Calculated properties

Q: What does r2SCAN+SOC give for the Ti-Ta-Nb compound TiTaNb$_2$ in Fm-3m, No. 225?
A: The formation energy from the elements is 0.05 eV/atom.

Task: estimate the GGA-PBEsol result for lanthanum magnesium silicide (La$_2$MgSi$_2$) in P4/mbm, No. 127.
Answer: formation energy from the elements -0.68 eV/atom

Task: estimate the r2SCAN+rVV10 result for Sr$_4$BN$_3$F$_2$ in R-3m, No. 166.
Answer: formation energy from the elements -2.02 eV/atom

Task: estimate the r²SCAN result for PtBe in P213.
Answer: formation energy from the elements -0.65 eV/atom